Calculated properties

* Y3Sc2Ru2 in #12: r2SCAN unit cell volume (Z = 2) 334.9 Å³
* Sc5RuIn4 in P4/mmm: r2SCAN conventional cell volume (10 atoms) 212.0 Å³